{"compound": "orthorhombic Pd5Al", "space_group": "Pmmn", "method": "EAM (force field)", "unit cell volume [Å³]": 180.2, "number of formula units Z": 2, "volume per atom [Å³]": 15.02}
{"compound": "cubic PrN (praseodymium mononitride)", "space_group": "Fm-3m", "method": "r2SCAN", "remark": "doubtful: the cell isn't fully relaxed", "unit cell volume [Å³]": 133.2, "number of formula units Z": 4, "volume per atom [Å³]": 16.65}
{"compound": "cubic ordered NiGa0.5Al0.5", "space_group": "Fm-3m", "method": "PBEsol", "unit cell volume (16 atoms) [Å³]": 188.3}
{"compound": "monoclinic TiTeSe", "space_group": "P2/m", "method": "r2SCAN+rVV10", "unit cell volume (6 atoms) [Å³]": 149.1}
{"compound": "orthorhombic TlCO3", "space_group": "Cmcm", "method": "PBEsol", "unit cell volume (Z = 4) [Å³]": 286.6}
{"compound": "hexagonal LaIrSn", "space_group": "P-62m", "method": "r2SCAN", "unit cell volume (Z = 3) [Å³]": 207.5}
{"compound": "monoclinic Li2SiSeS2", "space_group": "Cc", "method": "HSE06", "unit cell volume [Å³]": 496.2, "number of formula units Z": 4, "volume per atom [Å³]": 20.67}
{"compound": "cubic AgCuPt", "space_group": "F-43m", "method": "PBEsol", "unit cell volume [Å³]": 194.3, "number of atoms in the cell": 12}
{"compound": "rhombohedral SnSi3O8", "space_group": "R3m", "method": "SevenNet-0 (machine-learned potential)", "unit cell volume (hexagonal axes) [Å³]": 713.2, "number of formula units Z": 3}
{"compound": "rhombohedral Pu2Br4Cl", "space_group": "R-3m", "method": "r2SCAN+rVV10", "unit cell volume (hexagonal axes, 21 atoms) [Å³]": 662.6}
{"compound": "tetragonal Ta2TiNb12", "space_group": "I4/m", "method": "r2SCAN+SOC", "unit cell volume (30 atoms) [Å³]": 538.2, "volume per atom [Å³]": 17.94}
{"compound": "Rb2Zn3Se4", "space_group": "Ibam", "method": "r2SCAN+rVV10", "unit cell volume (Z = 4) [Å³]": 947.5}
{"compound": "rhombohedral Co3PdGeSi3", "space_group": "R3", "method": "PBEsol", "unit cell volume (hexagonal axes) [Å³]": 280.8, "number of atoms in the cell": 24, "volume per atom [Å³]": 11.70}
{"compound": "orthorhombic Zr5Co", "space_group": "Cmmm", "method": "PET-OMat-S (machine-learned potential)", "unit cell volume [Å³]": 250.6, "number of atoms in the cell": 12}
{"compound": "cubic Ca2ZrSnO6", "space_group": "Fm-3m", "method": "PBEsol", "unit cell volume [Å³]": 535.3, "number of formula units Z": 4}
{"compound": "tetragonal ReFe4", "space_group": "I4/mmm", "method": "r2SCAN", "unit cell volume (Z = 2) [Å³]": 121.7}
{"compound": "hexagonal Ti6Ge2Si", "space_group": "P-62m", "method": "optPBE-vdW", "unit cell volume (9 atoms) [Å³]": 146.9}
{"compound": "orthorhombic Eu2SiO4 (europium(II) orthosilicate)", "space_group": "Fddd", "method": "r2SCAN", "unit cell volume [Å³]": 832.7, "number of formula units Z": 8, "volume per atom [Å³]": 14.87}
{"compound": "Ag2CO3", "space_group": "P21/m", "method": "r2SCAN", "unit cell volume (Z = 2) [Å³]": 150.1}
{"compound": "hexagonal VNiC", "space_group": "P-62m", "method": "r2SCAN+rVV10", "unit cell volume [Å³]": 80.30, "number of atoms in the cell": 9}
{"compound": "tetragonal ordered ZnS0.4Se0.6", "space_group": "I-4m2", "method": "PET-OMAD-S (machine-learned potential)", "unit cell volume [Å³]": 421.1, "number of atoms in the cell": 20}
{"compound": "monoclinic MgMnCl6", "space_group": "C2", "method": "r2SCAN+U+rVV10", "unit cell volume (Z = 2) [Å³]": 368.5}
{"compound": "orthorhombic ordered Mg0.5Zn0.5S", "space_group": "Cmmm", "method": "HSE06", "unit cell volume [Å³]": 358.2, "number of atoms in the cell": 16}
{"compound": "hexagonal LiEuSb", "space_group": "P63/mmc", "method": "r2SCAN", "unit cell volume (6 atoms) [Å³]": 158.6}